Calculated properties

At the PBE level, MgMn2Se3 in #63 shows a unit cell volume of 477.4 Å³ and a number of formula units Z of 4. According to rVV10, CH3GeNO in #62 has a unit cell volume of 349.3 Å³, a number of formula units Z of 4 and a volume per atom of 12.48 Å³. According to PET-OMAD-S (machine-learned potential), YAlGe in Cmcm has a unit cell volume (12 atoms) of 237.6 Å³. According to HSE06, CdP2 in Pna21 has a unit cell volume of 281.8 Å³, a number of formula units Z of 4 and a volume per atom of 23.48 Å³. According to optB86b-vdW, FrCsTiCl6 in #216 has a unit cell volume of 1068 Å³ and a number of formula units Z of 4. According to PBEsol, Cd12Se9Te2S in Cm has a unit cell volume (48 atoms) of 1408 Å³. At the LDA level, BC8 Si shows a unit cell volume of 282.7 Å³ and a number of atoms in the cell of 16. According to PET-OMat-S (machine-learned potential), Ca3Cu2FeO6 in P4/mmm has a unit cell volume (12 atoms) of 147.0 Å³ and a volume per atom of 12.25 Å³. According to PBEsol, B5N4As in #44 has a unit cell volume (20 atoms) of 142.9 Å³. According to HSE06, Zn2GeSiP4 in #121 has a unit cell volume of 312.7 Å³, a number of formula units Z of 2 and a volume per atom of 19.54 Å³. According to PET-OMat-S (machine-learned potential), AlIn3P3Sb in #6 has a unit cell volume of 216.4 Å³ and a number of formula units Z of 1. At the r2SCAN level, Zn3Al2Cr12Se24 in #119 shows a unit cell volume (82 atoms) of 1747 Å³. According to r2SCAN+U, quadruple perovskite NdCu3Fe4O12 has a unit cell volume (40 atoms) of 406.0 Å³ and a volume per atom of 10.15 Å³. At the HSE06 level, CaMgSb in #139 shows a unit cell volume (12 atoms) of 321.1 Å³. According to r2SCAN, BaSiO3 in #15 has a unit cell volume (60 atoms) of 1027 Å³ and a volume per atom of 17.12 Å³. At the TM level, SrPt2O6 in #162 shows a unit cell volume of 127.3 Å³ and a number of atoms in the cell of 9. According to PBEsol, MnPt2Ni9 in #164 has a unit cell volume (12 atoms) of 137.1 Å³ and a volume per atom of 11.43 Å³. According to r2SCAN, AgCu3I4 in Pmn21 has a unit cell volume (Z = 2) of 466.7 Å³. According to LDA, LiBi in P4/mmm has a unit cell volume (2 atoms) of 44.87 Å³. At the SOGGA level, V2CrPd in #40 (remark: doubtful) shows a unit cell volume of 207.7 Å³, a number of formula units Z of 4 and a volume per atom of 12.98 Å³. According to MACE-MPA-0 (machine-learned potential), CoZnO2 in #8 has a unit cell volume (24 atoms) of 297.6 Å³. At the MACE-MPA-0 (machine-learned potential) level, BaPbZr2O6 in #65 shows a unit cell volume (Z = 2) of 301.4 Å³. According to rVV10, ZrV2S3Se3 in #156 has a unit cell volume of 188.3 Å³, a number of formula units Z of 1 and a volume per atom of 20.92 Å³. At the SCAN+rVV10 level, Cr2AsPS8 in #8 shows a unit cell volume of 494.6 Å³, a number of atoms in the cell of 24 and a volume per atom of 20.61 Å³. At the r2SCAN+rVV10 level, Pt3Be4 in #139 shows a unit cell volume (Z = 2) of 151.8 Å³. At the SevenNet-l3i5 (machine-learned potential) level, MgZn2O3 in #36 shows a unit cell volume of 296.6 Å³ and a number of atoms in the cell of 24. At the r2SCAN level, Ge2SnO4 in C2/m shows a unit cell volume (Z = 2) of 200.6 Å³. According to PBEsol, 3R-ZrCl2 in R3m has a unit cell volume (hexagonal axes, 9 atoms) of 202.1 Å³ and a volume per atom of 22.46 Å³. According to PET-OMat-S (machine-learned potential), MgNbCo2 in #225 has a unit cell volume (16 atoms) of 221.2 Å³. At the PBE level, MgNiMn2F8 in #71 shows a unit cell volume (Z = 2) of 299.0 Å³. At the PET-MAD-S 1.6 (machine-learned potential) level, Hg2SnS2Te in I4/mmm shows a unit cell volume (12 atoms) of 303.6 Å³. At the PET-OMat-S (machine-learned potential) level, Ni4Au3 in #139 shows a unit cell volume (Z = 2) of 193.6 Å³ and a volume per atom of 13.83 Å³.